| Formula | Space group | Case | Method | Remark | Result |
|---|---|---|---|---|---|
| InCdPS | R3m | S vacancy defect, optimal growth conditions for forming the defect | r2SCAN+rVV10 with HSE06 band edges | - | defect formation energy at the valence band maximum (q = +2) 0.30 eV; defect formation energy at the valence band maximum (q = 0) 1.41 eV; defect formation energy at the valence band maximum (q = -1) 3.21 eV; defect formation energy at the valence band maximum (q = -2) 5.03 eV |
| CaB₂C₂ | I4/mcm | B vacancy defect, optimal growth conditions for forming the defect | r2SCAN with HSE06 band edges | further charges may be stable | defect formation energy at the valence band maximum (q = +3) 1.63 eV; defect formation energy at the valence band maximum (q = +2) 2.28 eV; defect formation energy at the valence band maximum (q = +1) 2.62 eV; defect formation energy at the valence band maximum (q = 0) 3.59 eV |
| kesterite-type ZnAg₂GeS₄ | - | Ge vacancy defect, optimal growth conditions for forming the defect | r2SCAN with HSE06 band edges | further charges may be stable | defect formation energy at the valence band maximum (q = -4) 10.05 eV |
| GaLiSi₂O₆ clinopyroxene | C2/c | Al at the Si position, optimal growth conditions for forming the defect | r2SCAN with HSE06 band edges | The perfect crystal gains by a distortion that a defect or a carrier set off in another calculation, so it is probably unstable at 0 K, and these numbers are for the undistorted form | defect formation energy at the valence band maximum (q = +2) 1.45 eV; defect formation energy at the valence band maximum (q = 0) 2.31 eV; defect formation energy at the valence band maximum (q = -1) 3.86 eV |